Simulation summary

* Cs2CaP2O6 in R-3m, no. 166: r2SCAN+rVV10 shear modulus μ 41 GPa, tensile modulus 103 GPa
* Pb5SnBr12 in C2/m: r2SCAN+rVV10 (remark: has imaginary modes) largest imaginary phonon frequency -31 cm⁻¹, frequency of the highest phonon mode 153 cm⁻¹, frequency of the uppermost LO branch as q → 0 153 cm⁻¹